{"formula": "orthorhombic YCuSnTe2Se", "sg": "Cmcm, orthorhombic", "case": "119Sn Mössbauer resonance", "xc": "r2SCAN+rVV10", "δ_IS (Sn, rel. to CaSnO3 or SnO2) [mm/s]": 3.79, "Sn quadrupole splitting [mm/s]": 0.38, "electric field gradient V_zz at Sn [×10²¹ V/m²]": -4.03, "quadrupole asymmetry parameter for tin": 0.91}